DFT results

With r²SCAN+U, we obtain for orthorhombic Mg₅Co₂O₈ (space group Immm) (remark: the magnetic order is undecided) a total spin moment of 0.00 μB per formula unit.
Calculations on tetragonal BaZn₄Ge₄ (space group I4/m) with r2SCAN yield a total spin moment of 0.00 μB per formula unit.
With r2SCAN, we obtain for tetragonal Pt₅Se₄ (space group I4/m) a total spin moment of 0.00 μB per formula unit.
Calculations on hexagonal SrIn₂As₂ (space group P6₃/mmc) with r2SCAN yield a total spin moment of 0.00 μB per formula unit.
Calculations on triclinic Cr₅F₁₂ (space group P-1) with r²SCAN+U yield a total spin moment of 4.00 μB per formula unit.
With r²SCAN+rVV10, we obtain for monoclinic GeSiB₅ (space group C2/m) a total spin moment of 0.00 μB per formula unit.
Calculations on tetragonal EuCo₂P₂ (space group I4/mmm) with PBEsol yield a total spin moment of 7.91 μB per formula unit.
Calculations on ErFe3N4 (space group I-42m) with r2SCAN (remark: 4f moments left out) yield a total spin moment of 1.2 μB per formula unit.
Calculations on tetragonal BaMnPAs (space group I4/mmm) with PBE yield a total spin moment of 0.00 μB per formula unit.
With r2SCAN, we obtain for triclinic Bi₂Hg₄TaF₁₂ (space group P1) a total spin moment of 0.00 μB per formula unit.
With LDA, we obtain for FeNbSe4 (space group P-6m2) (remark: another spin order may be lower) a total spin moment of 1.44 μB per formula unit.
Calculations on tetragonal Ti₂VRu₃ (space group P4/mmm) with r2SCAN yield a total spin moment of 0.00 μB per formula unit.
With PBE+U, we obtain for CuVOSe (space group Pmm2) (remark: another spin order may be lower) a total spin moment of 2.00 μB per formula unit.
With r2SCAN, we obtain for rhombohedral KCa₃OsO₆ (space group R-3c) a total spin moment of 0.00 μB per formula unit.
With r²SCAN+rVV10, we obtain for cubic Tl₃SbTe₃ (space group P2₁3) a total spin moment of 0.00 μB per formula unit.
With r2SCAN, we obtain for Sc2Zr3Fe2 (space group C2/m) a total spin moment of 0.00 μB per formula unit.